Simulation summary

r²SCAN predicts that cubic perovskite TiCaO<sub>3</sub> has an electron effective mass m* of 0.67 m₀.

r2SCAN+rVV10 predicts that C<sub>13</sub>H<sub>10</sub>AgF<sub>3</sub>N<sub>4</sub>O<sub>3</sub>S in P-1, No. 2 has an electron effective mass m* of 1.30 m₀.

r²SCAN gives monoclinic NaN<sub>3</sub> an electron effective mass m* of 1.10 m₀.

N12-SX predicts that FeMgRbCsH<sub>6</sub> in P3m1, No. 156 has an electron effective mass m* of 0.51 m₀.

PBEsol+D3(BJ) gives AgLiB<sub>2</sub>S<sub>4</sub> in I-4, No. 82 (strained +2.25% in shear between [110] and [001]) an electron effective mass m* of 0.44 m₀.

rVV10 predicts that C<sub>12</sub>H<sub>8</sub>N<sub>2</sub>O<sub>4</sub> in P-1, No. 2 (2 GPa) has an electron effective mass m* of 0.90 m₀.

r²SCAN predicts that BaMgLi2V2O8 in P-3 has an electron effective mass m* of 4.51 m₀.

WC gives AlInCaCl<sub>4</sub>F<sub>2</sub> in C2, No. 5 an electron effective mass m* of 0.68 m₀.